First-principles data

La4AgPdSn8 [Cm] by r2SCAN → conventional cell volume (28 atoms) 777.6 Å³, volume per atom 27.77 Å³
BiSbTe3 [R3m] by PBE+D3(BJ) → unit-cell volume (hexagonal axes) 484.8 Å³, number of atoms in the cell 15, volume per atom 32.32 Å³
Ag5Ba2YS6 [C2/m] by r2SCAN → conventional cell volume 651.8 Å³, number of formula units Z 2
AgCuZn2 [I4/mmm] by PBEsol → cell volume 110.4 Å³, number of formula units Z 2, volume per atom 13.80 Å³